Computed values

1. potassium sodium selenide K<sub>7</sub>NaSe<sub>4</sub> (P-43m, no. 215): HSE06 (remark: doubtful: it includes the strain energy of another functional's geometry) energy of mixing ΔE<sub>mix</sub> (reference states: Na<sub>2</sub>Se and K<sub>2</sub>Se, both in space group Fm-3m) 18.57 meV/atom